Computed values

| Formula | Symmetry | Functional | Result |
|---|---|---|---|
| tetragonal Mo3Ni2W3 | P4mm | PBEsol | cell volume 113.6 Å³; number of formula units Z 1; volume per atom 14.20 Å³ |
| beta-copper(I) iodide | P-3m1 | r2SCAN+rVV10 | volume of the conventional unit cell (4 atoms) 104.7 Å³; volume per atom 26.18 Å³ |